- rock-salt CaS: DFT (r2SCAN) conventional cell volume 185.3 Å³, number of atoms in the cell 8
- BAs [P6_3/mmc]: rev-vdW-DF2 conventional cell volume (4 atoms) 73.16 Å³
- PtGa [P6_3/mmc]: DFT (r2SCAN) conventional cell volume (4 atoms) 67.48 Å³
- In2GaAlN4 [P3m1]: DFT-PBE conventional cell volume 108.3 Å³, number of formula units Z 1, volume per atom 13.53 Å³
- PtS [P42/mmc]: revTPSS conventional cell volume 74.25 Å³, number of atoms in the cell 4
- NaCaCuO2 [I4mm]: LAK conventional cell volume (10 atoms) 141.9 Å³, volume per atom 14.19 Å³
- RbAlP [C2/m]: DFT-PBEsol conventional cell volume (Z = 4) 302.4 Å³
- BaCaScGaSnO3 [P4/nmm]: DFT (r2SCAN) conventional cell volume 290.6 Å³, number of formula units Z 2
- Cs2TlInI4 [P2/m]: r²SCAN+rVV10 conventional cell volume (8 atoms) 388.9 Å³
- Ca2ZrTiO6 [P4mm]: rigid-ion Morse (force field) conventional cell volume 127.5 Å³, number of formula units Z 1, volume per atom 12.75 Å³
- Sc2Mg5Pt5Sn3 [C2]: DFT-PBE conventional cell volume 648.0 Å³, number of atoms in the cell 30
- NaAg7Cl12 [Im-3]: DFT (r2SCAN) conventional cell volume (40 atoms) 939.2 Å³, volume per atom 23.48 Å³
- ZrAu2Al [Fm-3m]: hybrid DFT (HSE06) conventional cell volume 287.9 Å³, number of atoms in the cell 16
- Be3ZnSe3Te [Pm]: DFT (r2SCAN) conventional cell volume (8 atoms) 159.5 Å³, volume per atom 19.94 Å³
- Cu3Au-type VIr3: DFT-PBEsol conventional cell volume (4 atoms) 54.62 Å³
- alpha-CW2 [P-3m1]: SevenNet-0 (machine-learned potential) conventional cell volume 38.20 Å³, number of formula units Z 1
- WO2Te [P4/mmm]: DFT-PBE conventional cell volume (4 atoms) 80.13 Å³
- CoRuAl2 [P4/mmm]: PET-OMat-S (machine-learned potential) conventional cell volume (Z = 1) 50.62 Å³
- YZnGa [P-6m2]: DFT (LDA) conventional cell volume 112.1 Å³, number of atoms in the cell 6, volume per atom 18.69 Å³
- La2ScInO [P4/mmm]: DFT (r2SCAN) conventional cell volume 119.0 Å³, number of atoms in the cell 5, volume per atom 23.79 Å³
- La2ZrO5 [R3m]: DFT (r2SCAN) conventional cell volume (hexagonal axes, Z = 24) 2882 Å³, volume per atom 15.01 Å³
- SnGe8Si3 [P3m1]: PET-OMAD-S (machine-learned potential) conventional cell volume 274.7 Å³, number of atoms in the cell 12, volume per atom 22.89 Å³
- GdRhC6 [R-3m]: DFT (r2SCAN) conventional cell volume (hexagonal axes, 48 atoms) 559.7 Å³
- Ba [Cmcm]: DFT (r2SCAN) conventional cell volume 264.4 Å³, number of atoms in the cell 4
- Gd2RuO6 [P2_12_12_1]: DFT (r2SCAN) conventional cell volume 476.6 Å³, number of formula units Z 4
- Zn3GeO4 [R3m]: DFT (LDA) conventional cell volume (hexagonal axes) 282.8 Å³, number of formula units Z 3
- PdPt3Se4 [P42/m]: DFT (r2SCAN) conventional cell volume (Z = 2) 317.1 Å³
- Ni2InBi [Pmn21]: PET-OMat-S (machine-learned potential) conventional cell volume (8 atoms) 142.0 Å³
- shandite-type Pd3Pb2S2: DFT (r2SCAN) conventional cell volume (hexagonal axes) 437.4 Å³, number of atoms in the cell 21, volume per atom 20.83 Å³
- Cs4AuI2Br [P2/m]: r²SCAN+rVV10 conventional cell volume (Z = 1) 409.4 Å³
- KZn2Po2 [P-1]: DFT (r2SCAN) conventional cell volume 2621 Å³, number of formula units Z 16
- CaMgF4 [C2/c]: DFT (r2SCAN) conventional cell volume (Z = 4) 293.5 Å³, volume per atom 12.23 Å³